Calculated properties

## Bi$_{2}$Sn$_{2}$Te$_{5}$ (P-3m1, no. 164)
r²SCAN+rVV10 results
energy above hull: 27 meV/atom
cohesive energy: 2.98 eV/atom
states at Fermi level: 0.04 per eV per atom
unenhanced Sommerfeld coefficient: 0.90 mJ/(mol K²)
density: 7.04 g/cm³
formation energy with spin-orbit coupling: -0.223 eV/atom